Compound	Space group	Method	Result
YPtZn2	Pnma	r2SCAN	cell volume V (16 atoms) 296.6 Å³
tetragonal WSiC$_2$	#115	r2SCAN	unit cell volume 93.34 Å³; number of formula units Z 2; volume per atom 11.67 Å³
Zn₃SSeTe	Imm2	rev-vdW-DF2	unit cell volume 289.0 Å³; number of formula units Z 2; volume per atom 24.08 Å³
NiMn7O12	C2/c	r2SCAN+U	volume of the unit cell (80 atoms) 830.4 Å³
tetragonal Ge$_2$C	#119	PBEsol	unit-cell volume (Z = 4) 179.9 Å³
monoclinic RuCuO$_5$	#15	r2SCAN+rVV10	unit cell volume 379.7 Å³; number of atoms in the cell 28
orthorhombic Np$_2$CsSe$_6$	#71	r2SCAN	volume of the unit cell (18 atoms) 558.0 Å³
orthorhombic In$_3$Zr$_3$Hf$_2$	#71	r2SCAN	unit cell volume 353.1 Å³; number of formula units Z 2
La6Ir2PtN	P21/c	r2SCAN	unit cell volume (20 atoms) 537.8 Å³
Ni12In6TaTe12	P-1	r2SCAN+rVV10	unit cell volume 1261 Å³; number of formula units Z 2
hexagonal Al$_5$CuAu$_4$	#187	PBEsol	cell volume (Z = 1) 159.5 Å³; volume per atom 15.95 Å³
cubic WSrO$_3$	#221	PET-OMAD-S (machine-learned potential)	unit cell volume 62.63 Å³; number of formula units Z 1